Calculated properties

compound & symmetry & case & functional & remark & result \\
\hline
YbReSi₂O₇ & C2 & - & r2SCAN shifted to the HSE06 gap & - & static refractive index n(0) 2.54; clamped-ion dielectric permittivity ε(∞) 6.45; index of refraction at 589 nm 1.69; optical anisotropy Δn in the long-wavelength limit 1.425; optical anisotropy Δn (589 nm) 0.770; energy at which direct absorption first reaches 1 per micrometre 0.87 eV \\
In₃AlP₄ & P4̄3m & conduction electrons & HSE06 + SOC & - & (S²σ/τ)_max at room temperature subject to abs(S) ≥ 100 μV/K 1.4 ×10¹⁰ W/(m K² s) \\
K₃Bi₃HfSe₈ & R3̄m & at 300 K & r2SCAN+rVV10 & - & lattice contribution to the thermal conductivity 1.4 W/(m K); k_L (no isotope scattering) 1.4 W/(m K); lattice contribution to the thermal conductivity with 100 nm grains 1.1 W/(m K); lattice thermal diffusivity 1.1 mm²/s; volumetric heat capacity at constant volume 1.30 MJ/(m³ K); heat-capacity-weighted relative anharmonic linewidth (% of phonon frequency) 3.9 \\
Ca₄GeSe₅ & I4 & - & AM05 & doubtful & average electron effective mass 0.42 m_e \\
amorphous 33.3Bi₂O₃·48PbO·18.7ZrO₂ & - & - & r2SCAN+rVV10 & a learned potential made the glass; the cells have voids & harmonic phonon specific heat at 500 K 0.261 kJ/(kg K); harmonic phonon specific heat at 600 K 0.266 kJ/(kg K) \\
amorphous Ge28Sb27Te39Se6 & - & - & r2SCAN+rVV10 & a learned potential made the glass & mass per unit volume 5.66 g/cm3 \\
LaRuSi & P4/nmm & - & r²SCAN & - & Δ_SC 0.14 meV; relative variation of the superconducting energy gap Δ 48 %; superconducting London penetration depth 69 nm; ξ 360 nm; γ (with electron-phonon mass enhancement) 8.3 mJ/(K² mol of formula units); total DOS at the Fermi level (both spins) 0.77 per eV per atom \\
C₁₀H₁₃CuN₃O₆ & P1̄ & - & r2SCAN+rVV10 & - & V_zz(Cu) -10.5 ×10²¹ V/m²; EFG asymmetry (Cu) 0.03; Cu NQCC (absolute value) 55.7 MHz; maximum copper nuclear quadrupole resonance (NQR) frequency 27.8 MHz \\
ZnSnBi2 & I-42d & - & r2SCAN+rVV10 & - & stiffness coefficient c11 57.8 GPa; stiffness coefficient c12 34.7 GPa; stiffness coefficient c13 33.7 GPa; stiffness coefficient c33 60.2 GPa; stiffness coefficient c44 25.9 GPa; stiffness coefficient c66 26.2 GPa \\
Ti₆CCl₁₂ & P1 & - & r2SCAN+U shifted to the HSE06 gap & - & principal refractive index at 589 nm (axis inclined 58° to c) 2.82; refractive index n at 24° from [100] (λ = 589 nm) 2.91; principal refractive index at 589 nm (axis inclined 32° to c) 3.07 \\
Pt(Se₀.₆₂₈₅S₀.₃₇₁₅)₂ & P3̄m1 & randomly mixed alloy & HSE & - & calculated minimum direct band gap over the sampled k-points 1.20 eV \\
RbLiPtF₆ & P312 & - & GGA-PBEsol & - & E_f -2.15 eV per atom \\
chalcopyrite CdSnAs2 & I-42d & Cu substituting for Sn, 1 in 8 & DFT-LDA & - & substitutional energy 1.62 eV \\
K₃MnCrO₈ & R3m & V_O, site 9b at 0.18 0.82 0.3, in equilibrium with the phases into which the crystal would decompose & r2SCAN with HSE06 band edges & further charges may be stable & formation energy with the Fermi level at midgap 0.54 eV \\
LaMoN₃ & P2₁/m & - & r²SCAN & - & theoretical density 5.45 g/cm3 \\
BiOCl/BiOI heterobilayer & - & - & r2SCAN+rVV10 with HSE06 band edges & - & conduction band step from BiOI to BiOCl 0.121 eV \\
La₂AsTe & P4/mmm & - & GGA-PBEsol & - & Debye temperature (elastic) 247.7 K \\
CsTe₂O₆ & R3̄m & - & r²SCAN & - & E_hull 0.0 meV per atom; cohesive energy of the solid 3.76 eV per atom; theoretical density 5.66 g/cm3; formation energy with SOC -1.273 eV per atom \\
Ac₃MoN₅ & I4/mcm & - & r²SCAN & - & E_hull 0.0 meV per atom; cohesive energy of the solid 5.79 eV per atom; theoretical density 9.08 g/cm3; formation energy with SOC -1.324 eV per atom \\
Np₂BrCl₅ & Pm & - & r2SCAN+rVV10 & - & E_f -2.43 eV per atom \\
ZnV₂OTe₂ & I4̄m2 & - & r2SCAN+rVV10 & - & E_f -0.96 eV per atom \\
Al₇BN₈ & Cm & XPS N 1s signal, reference: TiN, in space group 225 & r²SCAN & - & BE relative to the VBM 395.01 eV; shift in binding energy -2.16 eV; core-level shift in the initial-state approximation -3.78 eV; final-state relaxation component of ΔBE 1.62 eV \\
BaPdIn₂ & Cmcm & - & r²SCAN & - & stiffness coefficient c11 89.7 GPa; stiffness coefficient c12 35.4 GPa; stiffness coefficient c13 48.3 GPa; stiffness coefficient c22 45.6 GPa; stiffness coefficient c23 26.9 GPa; stiffness coefficient c33 82.2 GPa \\
Mg₂Cd₃Se₅ & I4̄m2 & - & r2SCAN+rVV10 shifted to the HSE06 gap & - & calculated optical absorption onset relative to E_g 0.04 eV; energy at which direct absorption first reaches 10 per micrometre 3.50 eV; direct-transition absorption coefficient α(589 nm) 0.00 per μm; ideal solar cell efficiency for a 0.5 μm thick absorber with direct absorption only 16.2 % \\
ErRu₂P₂ & I4/mmm & - & r²SCAN & - & CIELAB lightness 73; color coordinate a* 1; b* 5; CIELAB chroma 5 \\
CsSrPSe₄ & P2₁/m & - & HSE & - & calculated energy band gap 2.51 eV \\
SrAgP & P63/mmc & - & r²SCAN & - & ν of the strongest IR band 232 1/cm; intensity of the strongest infrared line 725 km/mol; total infrared intensity 1166 km/mol; ω_LO,max 275 1/cm \\
CaMg₂Cu₄ & I4/mmm & (100) face, 13.1 Å film & SG4 & doubtful: it includes the strain energy of another functional's geometry & E_surf 1.29 J/m² \\
BaEuI₂Br₂ & P2/c & - & r2SCAN+rVV10 shifted to the HSE06 gap & - & static refractive index n(0) 1.81; clamped-ion dielectric permittivity ε(∞) 3.29; index of refraction at 589 nm 1.85; optical anisotropy Δn in the long-wavelength limit 0.037; optical anisotropy Δn (589 nm) 0.041; constringence 30 \\
La₂Pd₂PAsO₂ & P4mm & Sn_As, 1 in 4 & PET-OMat-S (machine-learned potential) & - & substitutional energy 0.09 eV \\
Na3SmBr6 & R-3 & Sm on Na's site, site 6c at 0 0 0.31, in the growth that favours it most & r2SCAN+rVV10 with HSE06 band edges & - & formation energy with the Fermi level at midgap -1.17 eV \\
ZnGaAsS & R3m & - & HSE06 with spin-orbit coupling where it matters, averaged at 300 K, over all directions & - & average effective mass of holes with the HSE06 hybrid functional 0.30 m_e \\